Formula & Space group & Case & Method & Remark & Result & experiment \\
\hline
C3HBN & P-3m1 & - & r2SCAN+rVV10 & - & volume per atom 7.9 Å³ per atom & - \\
Ca9 O9 W2 & P4/nmm & (1 1 3) surface & r2SCAN & - & surface formation energy 1.14 J/m² & - \\
Ba2 Nb6 O21 Te2 & C2/m & - & r2SCAN & - & hydrostatic pressure coefficient of the energy gap 15.8 meV/GPa; calculated band gap volume deformation potential -2.02 eV; calculated slope of the minimum direct gap vs. ln(V/V0) -2.77 eV; bulk modulus (K) 128 GPa & - \\
Ca1 Cr1 La1 O6 V1 & Pc & - & r2SCAN+U & - & shortest V–O distance 1.88 Å; shortest Cr–O distance 1.95 Å; shortest Ca–O distance 2.36 Å; shortest La–O distance 2.38 Å & - \\
Al3 Co1 Ru2 & P4/mmm & - & PBEsol & - & density of states within about 0.2 eV of the Fermi energy 0.675 states/eV per atom; VRH shear modulus G 113.9 GPa; Young's modulus E in the Hill approximation 289.1 GPa; C11 319.0 GPa; C12 148.7 GPa; C13 150.8 GPa & - \\
Ca1 La2 S4 & I-42d & - & r2SCAN & - & ordinary refractive index 2.570; refractive index for light polarized along the c axis 2.584 & Ca1 La2 S4 (I-43d): refractive index 2.6 (single crystal, long-wavelength electronic limit n_inf, extrapolated) \\
Pr2(HPO3)3·H2O & P2_1/c & interstitial Pr, in equilibrium with the host's decomposition products & r2SCAN with HSE06 band edges & - & defect formation energy at the valence band maximum (q = +3) -4.93 eV; defect formation energy at the valence band maximum (q = +2) -0.83 eV; defect formation energy at the valence band maximum (q = +1) 4.25 eV; defect formation energy at the valence band maximum (q = 0) 9.38 eV; defect formation energy at the valence band maximum (q = -1) 14.56 eV; defect formation energy at the valence band maximum (q = -2) 20.03 eV & - \\
In2 O5 Pb3 Se1 & P4/mmm & - & PBEsol & doubtful: the cell is unstable against strain in DFT & C11 153.7 GPa; C12 123.3 GPa; C13 69.09 GPa; C33 98.81 GPa; C44 -51.88 GPa & - \\
Fr2Mg2Te3 & C2/m & - & r2SCAN+rVV10 & - & electron m* at 8° relative to the a axis 0.22 m₀; electron effective mass me* along the b direction 0.24 m₀; electron effective mass at 8° from the normal to the ab plane 0.25 m₀ & - \\
Mg4 O3 S5 & R3 & - & r2SCAN+D3(BJ)-ATM & - & static dielectric constant κ 10.7 & - \\
Br3 K1 Mg1 & Cmcm & - & r2SCAN+rVV10 & - & ΔHf -1.82 eV atom⁻¹ & - \\
ordered ZnTe0.5Se0.5 & P3m1 & Zn vacancy defect, 1a position (0, 0, 0), optimal growth conditions for forming this defect & r2SCAN+rVV10 with HSE06 band edges & further charges may be stable & formation energy (EF = Eg/2) 0.76 eV & - \\
Au1 Ba1 Se3 Y1 & Cmcm & - & r2SCAN+rVV10 & - & effective mass of holes in the a direction 0.30 m₀; hole effective mass along [001] 1.0 m₀; hole mass along the b-axis 1.4 m₀ & - \\
boron nitride (0001) (P6_3/mmc)/krypton difluoride (211) (I4/mmm) & - & - & r2SCAN+rVV10 & - & work of separation per unit area 0.20 J/m²; shortest distance across the interface 1.43 Å; interface dipole -0.79 eV & - \\
C3 K4 N6 Sr1 & Im-3m & - & r2SCAN & - & electron DOS effective mass 0.57 m₀; effective density of states in the conduction band at 300 K 1.1e+19 cm^-3; energy offset of the second conduction band from the first 1.43 eV; hole effective mass 1.9 m₀; hole DOS mass mdh 3.6 m₀; 300 K effective density of valence-band states NV 1.7e+20 cm^-3 & - \\
La2 N5 P1 Th1 & I4/mcm & - & r2SCAN & - & volume per atom 14.0 Å³ per atom & - \\
Rb3CdNp2O9 & P3m1 & - & r2SCAN+U & - & Np 5f PDOS per atom integrated over occupied states 3.5; DOS-weighted average of E − E_VBM over occupied Np 5f states -1.83 eV; O 2p PDOS per atom integrated over occupied states 4.7; DOS-weighted average of E − E_VBM over occupied O 2p states -1.99 eV & - \\
Cl6 Rh1 Sc1 & C2 & - & HSE06 & - & calculated min. direct gap 3.49 eV; calculated SOC-corrected band gap 3.41 eV & - \\
LiAg2F4 & Fddd & - & r2SCAN & - & Ag 4d PDOS per atom integrated over occupied states 9.6; Ag 4d-band center vs. EF (occupied states) -2.21 eV; F 2p PDOS per atom integrated over occupied states 5.7; F 2p-band center vs. EF (occupied states) -3.84 eV & - \\
Sr3Fe2NbO9 & P-3m1 & - & r2SCAN+U & - & magnetic moment per atom 0.60 μB per atom & - \\
Au1 Sn3 Sr2 & Cm & - & r2SCAN & - & Sr-4d N(EF) per eV per Sr atom 0.47; Au-5d N(EF) per eV per Au atom 0.082; Sn-5s N(EF) per eV per Sn atom 0.078; Sn-5p N(EF) per eV per Sn atom 0.50 & - \\
As2 Ga2 In1 Sb1 & Imm2 & - & PBEsol & - & ΔHf -0.17 eV atom⁻¹ & - \\
Se1 Te2 & P6_3mc & uniaxial strain ∥ [1-100]: +1% & LDA & - & min. optical phonon freq. at Γ (imag. as negative) 28.02 cm^-1 & - \\
YMgIn & P-62m & - & r2SCAN with spin–orbit coupling & The undoped crystal's own electrons and holes change the coefficient by 10 μV/K or more up to 10²⁰ per cm³ at 300 K, up to 10²¹ at 600 K and up to 10²¹ at 900 K, and the second set's often at heavier doping and lower temperature too. Those values, of which some even have their sign reversed, hang on the overlap, and on giving electrons and holes the same relaxation time. r2SCAN can close a real gap. HSE06 gives these bands no gap & intrinsic conductivity per unit relaxation time (σ/τ) at T = 300 K 54 ×10¹⁸ per Ω m s; intrinsic conductivity per unit relaxation time (σ/τ) at T = 600 K 55 ×10¹⁸ per Ω m s; intrinsic conductivity per unit relaxation time (σ/τ) at T = 900 K 57 ×10¹⁸ per Ω m s & - \\